| formula | space group | method | remark | result |
|---|---|---|---|---|
| trigonal AuPd2InSn4 | No. 164 | DFT-r2SCAN | - | unit cell volume (8 atoms) 181.6 Å³; volume per atom 22.70 Å³ |
| trigonal GeBiSe3 | No. 162 | rVV10 | - | unit cell volume (10 atoms) 287.7 Å³ |
| trigonal SrLa2Mn3O9 | No. 165 | r2SCAN+U | - | volume of the unit cell 351.3 Å³; number of formula units Z 2 |
| monoclinic CsRb2K2Br5 | No. 12 | r2SCAN+rVV10 | - | cell volume 1753 Å³; number of formula units Z 4; volume per atom 43.82 Å³ |
| rhombohedral TlBiSe2 (thallium bismuth diselenide) | No. 166 | r2SCAN+rVV10 | - | unit-cell volume (hexagonal axes) 354.2 Å³; number of atoms in the cell 12 |
| tetragonal LiCuF2 | No. 123 | SevenNet-l3i5 (machine-learned potential) | doubtful: it relaxed to a cell whose proportions differ from the given one's by over 8% | volume of the unit cell (4 atoms) 43.04 Å³ |
| cubic InGa3Sb4 | No. 215 | DFT-PBEsol | - | volume of the conventional unit cell 240.4 Å³; number of formula units Z 1 |
| monoclinic ordered GaSe0.25S0.75 | No. 12 | r2SCAN+D3(BJ)-ATM | - | volume of the conventional unit cell 722.4 Å³; number of atoms in the cell 32; volume per atom 22.58 Å³ |
| Na4Mo5O16 | I4/mmm | DFT-r2SCAN | - | conventional cell volume (50 atoms) 603.5 Å³; volume per atom 12.07 Å³ |
| tetragonal Ti2VAl | No. 131 | DFT-r2SCAN | - | volume of the unit cell 127.8 Å³; number of atoms in the cell 8 |
| rhombohedral potassium hexafluoroarsenate(V) | - | PBE+D3 | - | cell volume (hexagonal axes) 341.5 Å³; number of atoms in the cell 24 |
| beta-zinc diphosphide | - | DFT-PBE | - | conventional cell volume 483.8 Å³; number of formula units Z 8 |
| Co4Ni5 | I4/mmm | DFT-PBEsol | - | volume of the unit cell 186.9 Å³; number of formula units Z 2 |
| rhombohedral BeZnTe2 | No. 160 | DFT (LDA) | - | cell volume (hexagonal axes) 288.9 Å³; number of formula units Z 3 |
| cubic ordered InSb0.25As0.75 | No. 215 | PET-MAD-S 1.6 (machine-learned potential) | - | unit cell volume (8 atoms) 239.8 Å³ |
| tetragonal WRh4Al3 | No. 123 | DFT-PBEsol | - | unit-cell volume (8 atoms) 107.4 Å³ |